DFT results

Task: estimate the HSE06 + SOC result for an In0.125Al0.875Sb/In0.375Al0.625As heterostructure on a (001) AlAs0.3125Sb0.6875 substrate.
Answer: CBO (second layer relative to the first layer) -0.455 eV, VBO (first layer relative to the second layer) 0.610 eV, calculated band gap Eg of the first layer 1.19 eV and calculated band gap Eg of the second layer 1.35 eV